ScPdAs (F-43m) by HSE06 → volume of the conventional unit cell (12 atoms) 225.9 Å³, volume per atom 18.83 Å³